Calculated properties

Calculations on ScLuN2 [R-3m] with r2SCAN meta-GGA yield a conventional cell volume (hexagonal axes) of 148.7 Å³ and a number of formula units Z of 3.